Simulation summary

Crystal & Functional & Remark & Pressure in the simulation cell [GPa] \\
\hline
Si$_{0.298}$C$_{0.649}$N$_{0.053}$:H glass (6 at.% H, 2.060 g/cm3) & r²SCAN+rVV10 & a learned potential made the glass & -3.1 \\
C:H glass (47 at.% H, 1.506 g/cm3) & r²SCAN+rVV10 & a learned potential made the glass & 2.3 \\
B$_{0.544}$C$_{0.456}$:H glass (32 at.% H, 2.208 g/cm3) & r²SCAN+rVV10 & a learned potential made the glass; the glass is under strong stress & 16.3 \\
amorphous C72H28 at 2.044 g/cm³ & r²SCAN+rVV10 & a learned potential made the glass & 5.2 \\
Si$_{0.741}$C$_{0.123}$N$_{0.136}$:H glass (19 at.% H, 2.290 g/cm3) & r²SCAN+rVV10 & a learned potential made the glass; the alloy has partly unmixed & 0.3 \\